First-principles data

crystal; space group; theory; remark; result
TaVMn4Ga2; I4/mmm; PBEsol; doubtful; "conventional cell volume 199.7 Å³; number of formula units Z 2; volume per atom 12.48 Å³"
C4N4S4; P-1; r²SCAN+D4; -; "conventional cell volume (Z = 1) 171.4 Å³; volume per atom 14.28 Å³"
Ho6 O12 W1; #148; r2SCAN; -; "conventional cell volume (hexagonal axes) 753.5 Å³; number of formula units Z 3; volume per atom 13.22 Å³"
Ga2 In1 N4 Sb1; #111; SevenNet-l3i5 (machine-learned potential); -; "conventional cell volume (8 atoms) 113.5 Å³; volume per atom 14.18 Å³"
Ni1 O2; #186; HSE06+D3; -; "conventional cell volume 60.28 Å³; number of formula units Z 2; volume per atom 10.05 Å³"
F1 S1 Y1; #62; r2SCAN; -; "conventional cell volume 231.0 Å³; number of atoms in the cell 12"
Sb1 Ti1; #194; r2SCAN; -; "conventional cell volume 174.6 Å³; number of formula units Z 4; volume per atom 21.83 Å³"
Al1 Mg8; #139; mBEEF; -; "conventional cell volume 388.4 Å³; number of formula units Z 2"